Simulation summary

Compound & Theory & Remark & Refractive index at a wavelength of 1550 nm \\
\hline
a-Se-Sn (13 at.% Sn, balance Se) & r2SCAN with HSE06's shift & a learned potential made the glass & 2.703 \\
a-Te-Ge-Sn (28 at.% Ge and 11 at.% Sn, balance Te) & r2SCAN with HSE06's shift & a learned potential made the glass & 4.635 \\
amorphous Sb28Te72 & r2SCAN with HSE06's shift & a learned potential made the glass & 5.007 \\
a-Te-Se-Ge (18 at.% Se and 13 at.% Ge, balance Te) & r2SCAN with HSE06's shift & a learned potential made the glass & 4.301 \\
amorphous As35In17Se48 & r2SCAN with HSE06's shift & a learned potential made the glass & 3.078 \\
a-Ge-Si-Te-Se (27 at.% Si, 21 at.% Te and 16 at.% Se, balance Ge) & r2SCAN with HSE06's shift & a learned potential made the glass & 3.895 \\